{"compound": "Na₃AsS₃", "space_group": "R3c", "method": "SevenNet-0 (machine-learned potential)", "cell volume V (hexagonal axes, Z = 6) [Å³]": 977.8}
{"compound": "Rh₃B₂", "space_group": "Fdd2", "method": "r2SCAN meta-GGA", "unit-cell volume (Z = 8) [Å³]": 462.8}
{"compound": "Sc3In", "space_group": "Pm-3m", "method": "HSE06 hybrid DFT", "unit-cell volume [Å³]": 93.76, "number of formula units Z": 1}
{"compound": "MnFePt2Ni4", "space_group": "P-4m2", "method": "r2SCAN meta-GGA", "unit cell volume (Z = 2) [Å³]": 199.5, "volume per atom [Å³]": 12.47}
{"compound": "ScTiPtGa", "space_group": "P4mm", "method": "LAK", "unit cell volume [Å³]": 68.99, "number of atoms in the cell": 4}
{"compound": "MgHf₂O₅", "space_group": "Cmcm", "method": "HSE06 hybrid DFT", "unit cell volume [Å³]": 424.6, "number of atoms in the cell": 32, "volume per atom [Å³]": 13.27}
{"compound": "Ba6MoW3O18", "space_group": "R3", "method": "HSE06 hybrid DFT", "cell volume V (hexagonal axes) [Å³]": 1256, "number of atoms in the cell": 84}
{"compound": "Ga₂AlP₃", "space_group": "Imm2", "method": "DFT (PBEsol)", "volume of the unit cell [Å³]": 242.7, "number of atoms in the cell": 12}
{"compound": "NaTlO₂", "space_group": "R3̄m", "method": "r2SCAN meta-GGA", "unit cell volume (hexagonal axes, Z = 3) [Å³]": 160.9}
{"compound": "AlB5N6", "space_group": "P31m", "method": "DFT (PBE)", "unit cell volume (Z = 1) [Å³]": 79.82, "volume per atom [Å³]": 6.652}
{"compound": "La₂MgAl₇", "space_group": "P4̄m2", "method": "r2SCAN meta-GGA", "volume of the conventional unit cell [Å³]": 218.3, "number of formula units Z": 1}
{"compound": "CsScS2O8", "space_group": "P-3m1", "method": "r2SCAN meta-GGA", "volume of the unit cell (12 atoms) [Å³]": 205.5}
{"compound": "Ac₂GaVO₆", "space_group": "I4/m", "method": "HSE06 hybrid DFT", "unit cell volume (Z = 2) [Å³]": 247.4}
{"compound": "ZrMoC₂", "space_group": "R3̄m", "method": "DFT (PBE)", "unit cell volume (hexagonal axes, 12 atoms) [Å³]": 138.6}
{"compound": "SrCaHf₂O₆", "space_group": "P4/mmm", "method": "DFT (PBEsol)", "unit cell volume [Å³]": 137.7, "number of formula units Z": 1}
{"compound": "Ta₃MoV₂C₆", "space_group": "P4mm", "method": "HSE06 hybrid DFT", "volume of the unit cell [Å³]": 122.5, "number of atoms in the cell": 12, "volume per atom [Å³]": 10.20}